{"compound": "stannite Cu2HgGeS4", "space_group": "I-42m, tetragonal", "system": "H_i, in the growth that favours it most", "method": "r2SCAN with HSE06 band edges", "formation energy at the VBM for charge state +1 [eV]": 0.80, "formation energy at the VBM for charge state 0 [eV]": 1.88, "formation energy at the VBM for charge state -1 [eV]": 3.10}
{"compound": "Ga4SiO8", "space_group": "C2/m", "system": "Sn on Ga's site, site 4i at 0.24 0 0.64, in the growth that favours it most", "method": "r2SCAN with HSE06 band edges", "remark": "further charges may be stable", "formation energy at the VBM for charge state +1 [eV]": -2.38, "formation energy at the VBM for charge state -1 [eV]": 7.01}
{"compound": "K3Al2As3", "space_group": "P2_1/m, monoclinic", "system": "H_i, in the growth that favours it most", "method": "r2SCAN+rVV10 with HSE06 band edges", "formation energy at the VBM for charge state +1 [eV]": 0.42, "formation energy at the VBM for charge state -1 [eV]": 2.44}
{"compound": "beta-Ba2TiO4", "system": "Sm_Ba, site 4e at 0.03 -0.0 0.3, in the growth that favours it most", "method": "r2SCAN with HSE06 band edges", "formation energy at the VBM for charge state +1 [eV]": -3.67, "formation energy at the VBM for charge state -2 [eV]": 11.73, "formation energy at the VBM for charge state -3 [eV]": 17.83}
{"compound": "WMo2Se2S4", "space_group": "P3m1, trigonal", "system": "Vac_Se, site 1a at 0 0 0.59, in the growth that favours it most", "method": "r2SCAN+rVV10 with HSE06 band edges", "formation energy at the VBM for charge state 0 [eV]": 1.55, "formation energy at the VBM for charge state -1 [eV]": 2.83, "formation energy at the VBM for charge state -2 [eV]": 4.20}
{"compound": "tetragonal rutile SnO2", "system": "Si_Sn, in the growth that favours it most", "method": "r2SCAN with HSE06 band edges", "formation energy at the VBM for charge state +2 [eV]": 1.30, "formation energy at the VBM for charge state 0 [eV]": 1.72}
{"compound": "double perovskite Sr2DyNbO6", "system": "H_i, in the growth that favours it most", "method": "r2SCAN with HSE06 band edges", "formation energy at the VBM for charge state +1 [eV]": -1.98, "formation energy at the VBM for charge state -1 [eV]": 6.25}
{"compound": "gamma-Si3N4", "system": "O_N, in the growth that favours it most", "method": "r2SCAN with HSE06 band edges", "formation energy at the VBM for charge state +1 [eV]": -1.37, "formation energy at the VBM for charge state -1 [eV]": 7.61}
{"compound": "Ag2CdO4", "space_group": "I4_1/a, tetragonal", "system": "F_O, in equilibrium with the phases into which the crystal would decompose", "method": "r2SCAN with HSE06 band edges", "remark": "further charges may be stable", "formation energy at the VBM for charge state +1 [eV]": -0.63, "formation energy at the VBM for charge state -1 [eV]": 3.14}
{"compound": "ZnAsF5", "space_group": "C2/c, monoclinic", "system": "Vac_F, site 8f at 0.22 0.42 0.46, in the growth that favours it most", "method": "r2SCAN with HSE06 band edges", "remark": "further charges may be stable", "formation energy at the VBM for charge state +1 [eV]": -2.88}
{"compound": "HgTe", "space_group": "P3221", "system": "Hg on Te's site, in the growth that favours it most", "method": "r2SCAN+rVV10 with HSE06 band edges", "formation energy at the VBM for charge state 0 [eV]": 0.81, "formation energy at the VBM for charge state -1 [eV]": 1.68, "formation energy at the VBM for charge state -2 [eV]": 2.32, "formation energy at the VBM for charge state -3 [eV]": 3.61, "formation energy at the VBM for charge state -4 [eV]": 4.58}
{"compound": "CaBi6V4O20", "space_group": "P-1, triclinic", "system": "Va_V, site 2i at 0.06 0.27 0.76, in the growth that favours it most", "method": "r2SCAN with HSE06 band edges", "formation energy at the VBM for charge state +2 [eV]": 1.46, "formation energy at the VBM for charge state 0 [eV]": 4.73, "formation energy at the VBM for charge state -1 [eV]": 6.24, "formation energy at the VBM for charge state -2 [eV]": 8.04, "formation energy at the VBM for charge state -3 [eV]": 9.94}